First-principles data

According to r2SCAN+rVV10, La4AsS2 [Cmcm] has an energy above hull of 90 meV/atom, a cohesive energy of 5.59 eV/atom and a density of 5.88 g/cm³.

According to r2SCAN+rVV10, Na3CeBi3Se8 [R-3m] has an energy above hull of 40 meV/atom, a cohesive energy of 3.50 eV/atom, a density of 5.80 g/cm³ and a formation energy with spin-orbit coupling of -0.970 eV/atom.

According to r2SCAN+U, Cs3Tl2PuO6 [C2/m] has an energy above hull of 83 meV/atom and a density of 7.16 g/cm³.

At the r2SCAN+rVV10 level, Na2LaInCl6 [R3] shows an energy above hull of 74 meV/atom, a cohesive energy of 3.84 eV/atom and a density of 2.99 g/cm³.

According to r2SCAN+rVV10, Rb2GeOSeS [C2/m] has an energy above hull of 25 meV/atom, a cohesive energy of 3.77 eV/atom and a density of 3.56 g/cm³.

According to r²SCAN, AcAg(SeO4)2 [P-1] has an energy above hull of 0.0 meV/atom, a cohesive energy of 4.28 eV/atom, a density of 5.90 g/cm³ and a formation energy with spin-orbit coupling of -1.425 eV/atom.

According to r2SCAN+U+rVV10, RbTlCo2Br8 [P-1] has an energy above hull of 161 meV/atom, a density of 4.38 g/cm³ and a formation energy with spin-orbit coupling of -0.705 eV/atom.

According to r²SCAN, BaTmF5 [C2/c] (remark: 4f levels left out) has an energy above hull of 5 meV/atom and a density of 6.56 g/cm³.